## CeO<sub>8</sub>P<sub>2</sub>Sr in C2/m
r²SCAN+rVV10 results
magnetic moment: 0.00 μB/formula unit

## BrCl<sub>3</sub>InTl<sub>3</sub> in R3m
r²SCAN+rVV10 results
magnetic moment: 0.00 μB/formula unit

## Fe<sub>6</sub>Mn in C2/m
GGA-PBEsol results
remark: another spin order may be lower
magnetic moment: 14.08 μB/formula unit

## Te2SeO9 in P-3c1
r²SCAN+rVV10 results
magnetic moment: 0.00 μB/formula unit

## CeSn in Pm-3m
GGA-PBEsol results
remark: another spin order may be lower
magnetic moment: 1.27 μB/formula unit

## C<sub>2</sub>WY in P6<sub>3</sub>/mmc
r²SCAN results
magnetic moment: 0.00 μB/formula unit

## CrLa<sub>2</sub>MoO<sub>6</sub> in I4/m
GGA-PBE results
magnetic moment: 0.00 μB/formula unit

## Si<sub>6</sub>Ti<sub>2</sub>W in C222
r²SCAN results
magnetic moment: 0.00 μB/formula unit

## magnetite (Fe3O4) in Fd-3m
r²SCAN results
magnetic moment: 4.00 μB/formula unit

## Al<sub>9</sub>Co<sub>2</sub>Eu in P6/mmm
PBE+U results
magnetic moment: 7.07 μB/formula unit

## CaO<sub>8</sub>V<sub>4</sub> in C2/m
r²SCAN+U results
magnetic moment: 6.00 μB/formula unit

## CaMn2F6 in C2/m
r²SCAN results
magnetic moment: 0.00 μB/formula unit

## AlO<sub>7</sub>PaW in R3m
r²SCAN results
magnetic moment: 0.00 μB/formula unit

## Tc<sub>4</sub>TiV in P4/mmm
GGA-PBEsol results
magnetic moment: 0.00 μB/formula unit

## Gd<sub>3</sub>O<sub>3</sub>Sb in C2/m
r²SCAN results
remark: not the ground state
magnetic moment: 21.0 μB/formula unit

## europium(II) molybdate (EuMoO<sub>4</sub>) in I4<sub>1</sub>/a
r²SCAN+U+rVV10 results
magnetic moment: 7.00 μB/formula unit

## MnGeSe4 in P2/m
r²SCAN results
remark: other calculations of this phase find no net moment
magnetic moment: 2.76 μB/formula unit

## Cu<sub>3</sub>O<sub>4</sub>U in I4/mmm
r²SCAN+SOC results
remark: another spin order may be lower
magnetic moment: 0.97 μB/formula unit

## MgMnRh<sub>2</sub> in Fm-3m
HSE12 results
remark: not the ground state
magnetic moment: 4.74 μB/formula unit

## DyCo2SnGe in I4mm
GGA-PBE results
remark: another spin order may be lower
magnetic moment: 4.80 μB/formula unit

## CsCuSe<sub>4</sub>W in I-4
GGA-PBE results
magnetic moment: 0.00 μB/formula unit

## Mg<sub>3</sub>S<sub>4</sub>V in I4/mmm
r²SCAN+rVV10 results
magnetic moment: 0.00 μB/formula unit

## Al<sub>3</sub>Ge<sub>2</sub>IrRe<sub>2</sub> in P4mm
r²SCAN results
remark: the magnetic order is undecided
magnetic moment: 0.11 μB/formula unit

## Ge<sub>2</sub>SeTe in R3m
rev-vdW-DF2 results
magnetic moment: 0.00 μB/formula unit

## HfN<sub>5</sub>SrY<sub>3</sub> in Immm
r²SCAN results
magnetic moment: 0.00 μB/formula unit

## La<sub>5</sub>Si<sub>3</sub> in I4/mcm
HSE06 results
magnetic moment: 0.19 μB/formula unit

## NpRh3 in Pm-3m
r²SCAN results
magnetic moment: 0.00 μB/formula unit

## HfTiZn in I4mm
r²SCAN results
magnetic moment: 0.00 μB/formula unit

## dicalcium nitride (Ca<sub>2</sub>N) in Pbcn
r²SCAN results
remark: the magnetic order is undecided
magnetic moment: 0.85 μB/formula unit

## O<sub>9</sub>ScZr<sub>8</sub> in P-6
r²SCAN results
magnetic moment: 0.00 μB/formula unit

## BaCr<sub>2</sub>O<sub>5</sub>Pb in P-1
r²SCAN+U results
magnetic moment: 0.00 μB/formula unit

## barium manganese fluoride (BaMnF<sub>4</sub>) in Cmc2<sub>1</sub>
GGA-PBE results
remark: other calculations of this phase find no net moment
magnetic moment: 5.00 μB/formula unit